compound; space group; theory; result
YHfZr2; P4/mmm; PET-OMat-S (machine-learned potential); conventional cell volume (Z = 1) 98.87 Å³
Ga₂AsBi; R3m; SCAN; "conventional cell volume (hexagonal axes) 323.8 Å³; number of formula units Z 3"
Cd₃In₄Se₉; C2; r2SCAN+rVV10; "conventional cell volume (32 atoms) 909.4 Å³; volume per atom 28.42 Å³"
W₃TaS₄Se₄; P-6m2; PBE+D3(BJ); "conventional cell volume 226.9 Å³; number of atoms in the cell 12"
CdO; P4₂/mnm; HSE; "conventional cell volume 136.5 Å³; number of atoms in the cell 8"
SrMg₃SnN₄; Cm; HSE; "conventional cell volume 253.1 Å³; number of formula units Z 2"
BaMn₅O₆; P31m; r2SCAN+U; "conventional cell volume 176.8 Å³; number of formula units Z 1"
SnMo₂O₆; P2₁/c; r2SCAN+U; "conventional cell volume 212.0 Å³; number of formula units Z 2; volume per atom 11.78 Å³"
Sc₃Te₂S₂; C2/m; PET-OMat-S (machine-learned potential); conventional cell volume (Z = 2) 333.9 Å³
B2 FeCo; Pm-3m; EAM (force field); conventional cell volume (2 atoms) 22.75 Å³
Mn₂FePtNi₈; Cm; GGA-PBEsol; "conventional cell volume (24 atoms) 269.4 Å³; volume per atom 11.22 Å³"
SnGe₂O₆; C2; GGA-PBE; conventional cell volume (Z = 2) 281.6 Å³
VIrSi; F-43m; HSE; conventional cell volume (12 atoms) 184.6 Å³
Pb₃CdSe₄; C2/m; r²SCAN; "conventional cell volume (16 atoms) 444.9 Å³; volume per atom 27.80 Å³"
Mg₃CuZn₂CdSi₂; Amm2; r²SCAN; conventional cell volume (18 atoms) 308.7 Å³
Hf₆WBi₂; P-62m; r²SCAN; "conventional cell volume 201.3 Å³; number of formula units Z 1"
CaZn₂; Imma; r2SCANh; "conventional cell volume 250.2 Å³; number of atoms in the cell 12; volume per atom 20.85 Å³"
Sn₂Ge₅Se₇; R-3m; r²SCAN; "conventional cell volume (hexagonal axes) 988.8 Å³; number of formula units Z 3; volume per atom 23.54 Å³"
ZnHg₃S₄; P-43m; GGA-PBEsol; "conventional cell volume (8 atoms) 190.2 Å³; volume per atom 23.78 Å³"
NbPt₆Ga; P4/mmm; r²SCAN; "conventional cell volume (8 atoms) 122.9 Å³; volume per atom 15.37 Å³"
LaAgGaIn; F-43m; r²SCAN; conventional cell volume (16 atoms) 372.0 Å³
Nb₂IrZn; P4/mmm; WC; conventional cell volume (4 atoms) 62.69 Å³
Ta₂O₅; I4/mmm; GGA-PBEsol; "conventional cell volume 261.1 Å³; number of atoms in the cell 14"
In6BSb7; R3; HISS; "conventional cell volume (hexagonal axes) 1314 Å³; number of formula units Z 3; volume per atom 31.27 Å³"
CoPtRh₃Al₃; P4mm; MACE-MPA-0 (machine-learned potential); "conventional cell volume (Z = 1) 107.7 Å³; volume per atom 13.46 Å³"
KSmTe₂; R-3m; GGA-PBEsol; "conventional cell volume (hexagonal axes, 12 atoms) 433.2 Å³; volume per atom 36.10 Å³"
NiRh₂S₄; C2/m; r²SCAN; conventional cell volume (Z = 2) 226.7 Å³
Au; Im-3m; GGA-PBEsol; "conventional cell volume (2 atoms) 34.12 Å³; volume per atom 17.06 Å³"
Os₂Ir₇C; P-6m2; r²SCAN; "conventional cell volume 133.5 Å³; number of atoms in the cell 10; volume per atom 13.35 Å³"
BaCaSn; Pnma; HSE; "conventional cell volume 460.3 Å³; number of formula units Z 4"
HgAs₄Sb₄S; R3m; GGA-PBEsol; "conventional cell volume (hexagonal axes, Z = 3) 913.5 Å³; volume per atom 30.45 Å³"
HfBe₂; P6/mmm; r²SCAN; conventional cell volume (3 atoms) 39.18 Å³